Computed values

formula, space group, method, result
Li3CeU3Se8, "R-3m, no. 166", r²SCAN+rVV10, "unit cell volume (hexagonal axes, Z = 3) 1157 Å³"
Zr5Cd, Cmmm, PET-OMat-S (machine-learned potential), unit cell volume (12 atoms) 272.1 Å³
AlBAs2, R3m, LDA, unit cell volume (hexagonal axes) 214.0 Å³; number of atoms in the cell 12; volume per atom 17.83 Å³
Co2SiGe2, "P-3m1, no. 164", HISS, unit cell volume (Z = 1) 61.50 Å³; volume per atom 12.30 Å³
Mn2FeWO6, "P1, no. 1", r²SCAN+U, unit cell volume 113.3 Å³; number of formula units Z 1
KLaSn2O6, Amm2, PBE, unit cell volume (20 atoms) 277.6 Å³
Pb3Hg2Se2Te3, "Immm, no. 71", PBEsol, unit cell volume (20 atoms) 583.0 Å³; volume per atom 29.15 Å³
La6Ni2Pd, "Immm, no. 71", r2SCAN, unit cell volume 1008 Å³; number of atoms in the cell 36
BiScB2S6, "R-3, no. 148", r²SCAN+rVV10, unit cell volume (hexagonal axes) 623.4 Å³; number of atoms in the cell 30
InGaS2Te, Cc, HSE06, unit cell volume (Z = 4) 584.5 Å³; volume per atom 29.23 Å³
CdMg5SSe5, "P3m1, no. 156", PBEsol, unit cell volume 310.3 Å³; number of formula units Z 1
La2Co2AlSi, "P4mm, no. 99", PBEsol, unit cell volume 118.7 Å³; number of formula units Z 1; volume per atom 19.78 Å³
KGaPH, P3m1, PBEsol, unit cell volume 78.00 Å³; number of formula units Z 1; volume per atom 19.50 Å³
Sc3PbO, "Pm-3m, no. 221", r²SCAN+rVV10, unit cell volume (5 atoms) 87.90 Å³; volume per atom 17.58 Å³
MgTi3Ni4, R-3m, r2SCAN, "unit cell volume (hexagonal axes, Z = 3) 323.5 Å³; volume per atom 13.48 Å³"
Ba4InIrO8, "Cmmm, no. 65", r2SCAN, unit cell volume (28 atoms) 458.4 Å³
K3Li3P2, "R-3m, no. 166", PBEsol+D3(BJ), unit cell volume (hexagonal axes) 580.2 Å³; number of formula units Z 3; volume per atom 24.18 Å³
CsNbTe3, "P63/mmc, no. 194", r²SCAN+rVV10, unit cell volume (Z = 2) 355.3 Å³
Al2B3N5, "R3m, no. 160", PET-OMat-S (machine-learned potential), unit cell volume (hexagonal axes) 233.6 Å³; number of formula units Z 3
InAlN2, R-3m, LDA, unit cell volume (hexagonal axes) 121.6 Å³; number of atoms in the cell 12
Ti3MoSi3Ge, "Pmm2, no. 25", PBEsol, unit cell volume (8 atoms) 116.0 Å³
Ni8CN, "Fm-3m, no. 225", MACE-MPA-0 (machine-learned potential), unit cell volume (Z = 4) 407.2 Å³
Ca4PrO(BO3)3, Cm, B3LYP, unit cell volume (36 atoms) 474.1 Å³
Y3Au3Sb4, "I-43d, no. 220", PBEsol, unit cell volume 940.3 Å³; number of atoms in the cell 40; volume per atom 23.51 Å³